Formula, Space group, Method, Result
CsCuTe, Cmcm, r²SCAN+rVV10, unit cell volume (Z = 4) 470.4 Å³; volume per atom 39.20 Å³
Ge9Sn, I-4, DFT-PBEsol, unit cell volume 480.1 Å³; number of formula units Z 2; volume per atom 24.01 Å³
InScGaB2N5, Cm, DFT (r2SCAN), cell volume 200.4 Å³; number of atoms in the cell 20
Sr2AgAu5Ga8, I4mm, MACE-MPA-0 (machine-learned potential), volume of the conventional unit cell 689.2 Å³; number of formula units Z 2